Rb3SbF6 (space group R3) by HSE06 hybrid DFT -> E_f -2.68 eV/atom
Gd3TiO5N (space group Cmc2_1) by HSE06 hybrid DFT (remark: the magnetic order is undecided) -> maximum local moment m_max 6.87 μB, magnetization 0.00 T, magnetic energy difference ΔE = E_other − E_FM (lowest-energy other order) -2 meV per magnetic atom
Zr2Pd2GaSb (space group I-42d), at 600 K by r2SCAN meta-GGA -> cubic-to-harmonic force ratio in percent at classical thermal displacements 20, four-phonon share of heat-carrying phonon scattering in per cent 8, percentage of κ_lat carried by phonon coherences 5
Ba2CaAmO6 (space group P21/c) by HSE06 hybrid DFT -> computed E_gap 2.39 eV
perovskite dysprosium orthogallate, Mg_Ga center by r2SCAN, against HSE06's band edges (remark: 4f levels left out) -> acceptor CTL w.r.t. VBM 0.84 eV, ionization energy of the deepest defect level, measured from the nearer band edge 0.84 eV
InBiTa2O8 (space group P-1) by MACE-MPA-0 (machine-learned potential) (remark: without LO-TO splitting) -> ω_max(Γ) 831 cm⁻¹
LaIrIn (space group C2/m) by r2SCAN meta-GGA -> density of states at the Fermi level with spin-orbit coupling 0.40 per eV per atom
Zr3CSb (space group Cmcm) by r2SCAN meta-GGA -> occupation n_4d per Zr atom 3.1, DOS-weighted average of E − E_F over occupied Zr 4d states -2.25 eV, occupation n_2p per C atom 3.3, DOS-weighted average of E − E_F over occupied C 2p states -3.13 eV, occupation n_5s per Sb atom 1.5, DOS-weighted average of E − E_F over occupied Sb 5s states -10.26 eV
CoNi3Se4 (space group P-43m), -0.5% biaxial strain in the (110) plane by MACE-MPA-0 (machine-learned potential) -> energy difference ΔE with respect to the unstrained lattice 0.208 meV/atom, direction-averaged in-plane stress σ_ip (positive for tension) -0.361 GPa
monoclinic Ga4GeO8(001)/cubic PbS(100) heterostructure by r2SCAN+rVV10 with HSE06 band edges -> valence band offset (Ga4GeO8 relative to PbS) -4.40 eV
ordered CuGa0.5Al0.5Te2(110) slab (space group I-4), CuGaTe2 termination above CuAlTe2, from the bulk band edges by r2SCAN+rVV10 -> surface electron affinity (EA) 3.86 eV
tetragonal TaAs(101) on top of B3 AlSb(110) by r2SCAN+rVV10 -> minimum distance across the interface d_min 2.52 angstrom, interfacial dipole shift 0.471 eV
CaRuIrP2 (space group I-4m2) by r2SCAN meta-GGA -> interband part of Im ε(ω) at a photon energy of 0.5 eV 18, interband part of Im ε(ω) at a photon energy of 0.75 eV 23, interband part of Im ε(ω) at a photon energy of 1 eV 29, interband part of Im ε(ω) at a photon energy of 1.25 eV 19, interband part of Im ε(ω) at a photon energy of 1.5 eV 13, interband part of Im ε(ω) at a photon energy of 2 eV 18
amorphous Si73Ca16Al11 oxide by r2SCAN+rVV10 (remark: a learned potential made the glass) -> mass density (ρ) 2.410 g/cm3, tensile modulus 68.030 GPa, average cation CN 4.300, average nearest-neighbor bond length 1.803 angstrom, formation energy -3.061 eV/atom
RbErBeF6 (space group P2_1/m) by r2SCAN meta-GGA (remark: 4f levels left out) -> computed E_gap 8.50 eV
Ti6AlBi2 (space group P-62m) by r2SCAN meta-GGA -> interband part of Im ε(ω) at a photon energy of 0.5 eV 33, interband part of Im ε(ω) at a photon energy of 0.75 eV 57, interband part of Im ε(ω) at a photon energy of 1 eV 38, interband part of Im ε(ω) at a photon energy of 1.25 eV 35, interband part of Im ε(ω) at a photon energy of 1.5 eV 29, interband part of Im ε(ω) at a photon energy of 2 eV 16